Simulation summary

According to PBEsol, NbTiSr₂O₆ (P4/mmm, #123) has a cell volume of 124.2 Å³, a number of atoms in the cell of 10 and a volume per atom of 12.42 Å³.
According to r²SCAN, RhNbTiHf (P4mm, #99) has a unit cell volume of 68.92 Å³ and a number of atoms in the cell of 4.
According to r²SCAN, Zr3TiN5 (Cmc21) has a unit cell volume of 419.0 Å³, a number of atoms in the cell of 36 and a volume per atom of 11.64 Å³.
At the r2SCAN+U level, Mn₁₂NiCl₂₄F₂ (P3̄, #147) shows a unit-cell volume of 877.9 Å³ and a number of atoms in the cell of 39.
According to PBEsol, CuV₄Te₈ (F4̄3m, #216) has a volume of the conventional unit cell (52 atoms) of 1236 Å³.
At the HSE06+D3(BJ) level, PtSnHf₂Se₈ (P2/m, #10) shows a cell volume V (12 atoms) of 279.2 Å³ and a volume per atom of 23.27 Å³.
At the r2SCAN+rVV10 level, ZnCuTmS₃ (P1̄, #2) shows a unit cell volume of 239.4 Å³ and a number of formula units Z of 2.
At the r²SCAN level, MgLu₂S₄ (Fd3̄m, #227) shows a cell volume (56 atoms) of 1313 Å³ and a volume per atom of 23.44 Å³.
At the PBEsol level, Mg2Cd2ZnTe5 (Cm) shows a unit-cell volume (20 atoms) of 651.7 Å³.
At the PET-OMAD-S (machine-learned potential) level, AuLa₂CaBa (P4/mmm, #123) shows a conventional cell volume (Z = 1) of 202.1 Å³.
According to r²SCAN, Sn₂CrHf (P4/nmm, #129) has a cell volume (Z = 2) of 165.8 Å³.
At the MACE-MPA-0+D3(BJ) (machine-learned potential) level, Sn₃ZrO₈ (I4̄2m, #121) shows a cell volume V of 280.2 Å³ and a number of formula units Z of 2.